Simulation summary

Q: What does r2SCAN with HSE06 band edges give for a substitutional Fe impurity at the Si site in sinoite (disilicon dinitride oxide) (at the chemical potential limit most favorable to the defect)?
A: The formation energy with the Fermi level at midgap is 2.33 eV.